Calculated properties

1. HfMn2 (P63/mmc): r2SCAN meta-GGA formation energy -0.17 eV/atom
2. orthorhombic lithium metatantalate (Pnma), Cl substitutional on O, Wyckoff position 8d at (0.2, 0.6, 0.71), chemical potential limit that minimizes the defect formation energy: r2SCAN with HSE06 band edges (remark: further charges may be stable) formation energy with Fermi level at valence band top (charge +1) -1.04 eV
3. monoclinic AlTl3S3 (P21/c): r2SCAN+rVV10 volume 26.6 Å³/atom
4. hexagonal AlTa3B8 (P6/mmm): r2SCAN meta-GGA shear modulus 166 GPa, Young's modulus 411 GPa, Poisson ratio 0.24, density 10.1 g/cm³, hydrostatic bulk modulus 264 GPa, universal anisotropy index 0.80
5. orthorhombic Pt4PdRh (Fddd): r2SCAN meta-GGA field gradient's asymmetry (Rh) 0.92, field gradient Vzz (Pd) 1.19 ×10²¹ V/m², quadrupole coupling size (Pd) 19.1 MHz, highest NQR line (Pd) 5.72 MHz
6. tetragonal Zr3Te (I-4), dilute solid solution of aluminum: r2SCAN meta-GGA (remark: it replaces Te) heat of solution at saturation -0.07 eV, change of volume -3.1 Å³ per solute atom
7. tetragonal VHf5Sb2 (I4/mcm): r2SCAN meta-GGA unscreened plasma energy of free electrons 3.19 eV, least unscreened plasma energy over polarisations 2.38 eV, lowest plasmon 18.37 eV, sunlight absorbed by an opaque piece 46 %, daylight through a 10 nm film 23 %, width of hyperbolic range 0.00 eV
8. Ibam V6Si5(110) on R-3m Sr3V2O8(01-12): r2SCAN+rVV10 shortest distance across 1.84 Å, interface dipole 2.15 eV
9. trigonal Hg2BaF6 (P-31m): HSE06 hybrid DFT calculated band gap 4.14 eV
10. Tl3BSe3 (P21/m), holes: HSE06 with spin–orbit coupling highest power factor over relaxation time (300 K) 5.9 ×10¹⁰ W/(m K² s), highest power factor over relaxation time (600 K) 14 ×10¹⁰ W/(m K² s), highest power factor over relaxation time (900 K) 25 ×10¹⁰ W/(m K² s)
11. trigonal PuAgKCl6 (P-31c): r2SCAN+rVV10 sizes of spin moments (with spin-orbit coupling, Pu) 3.68 μB
12. tetragonal Ni4Ca2Ge3As (P4mm): r2SCAN meta-GGA field gradient Vzz (As) 11.9 ×10²¹ V/m², field gradient's asymmetry (As) 0.00, quadrupole coupling size (As) 89.6 MHz, highest NQR line (As) 44.8 MHz